Simulation summary

Crystal & Symmetry & Theory & Volume of the unit cell [Å³] & Number of atoms in the cell & Volume per atom [Å³] \\
\hline
lead diiodide & Pnma & HSE06 & 566.1 & 12 & 47.18 \\